Calculated properties

## CuLi3O2 (Ibam)
r²SCAN results
c-axis hole mass m_h,c: 0.44 m_e
effective hole mass parallel to b: 2.1 m_e
hole effective mass along [100]: 2.3 m_e

## KNiAsO4·H2O (Pmn21)
r2SCAN+U results
distance to the convex hull: 3 meV atom⁻¹
mass density: 3.68 g cm⁻³

## V2MgP2O10 (C2/m)
HSE12s results
calculated VBM–CBM gap: 4.54 eV

## Pd2YSb2 (P4/nmm)
r²SCAN results
bulk resistivity times mean free path along the axis where the product is largest: 27.1 ×10⁻¹⁶ Ω m²